Calculated properties

Q: What does DFT (r2SCAN) give for a neutral Sc monovacancy (VSc) in Sc4HfN5 [Immm, No. 71] (4i site at (0, 0, 0.4), Sc-rich conditions)?
A: The formation energy before relaxation is 6.56 eV and the change in net magnetisation is 0.0 μB.

Q: What does DFT (r2SCAN) give for a neutral Pt vacancy in B19 TiPt [Pmma] (Pt-rich) (remark: Another defect let the crystal relax to a form that is 4 meV per atom lower, so the crystal may be unstable, though in a metal so small a gain may come from the sampling of k-points)?
A: The formation energy before relaxation is 3.50 eV.

Q: What does DFT (r2SCAN) give for a neutral Ni monovacancy (VNi) in TmNiC2 [Amm2, No. 38] (nickel-rich environment)?
A: The formation energy before relaxation is 2.20 eV and the change in net magnetisation with 4f moments omitted is 0.0 μB.

Q: What does DFT (r2SCAN) give for a neutral Dy monovacancy (VDy) in rock-salt DyAs (dysprosium-rich environment)?
A: The formation energy before relaxation is 6.98 eV.

Task: estimate the DFT (r2SCAN) result for a neutral F monovacancy (VF) in α-CaF2 (fluorine-rich environment).
Answer: formation energy before relaxation 7.04 eV and change in net magnetisation 1 μB

Task: estimate the DFT (r2SCAN) result for a neutral Co monovacancy (VCo) in U2Co3Si [P6_3/mmc, No. 194] (cobalt-rich environment).
Answer: formation energy before relaxation 2.11 eV and change in net magnetisation 0.8 μB

Q: What does DFT (r2SCAN) give for a neutral O monovacancy (VO) in Si5O(PO4)6 [R-3, No. 148] (18f (0.06, 0.21, 0.96), under oxygen-rich growth conditions)?
A: The formation energy before relaxation is 5.58 eV and the change in net magnetisation is 0.0 μB.

Q: What does DFT (r2SCAN) give for a neutral O vacancy in monoclinic AlNbO4 [C2/m] (site 4i at 0.36 0 0.3, O-rich)?
A: The formation energy before relaxation is 6.17 eV and the change in net magnetisation is 0.0 μB.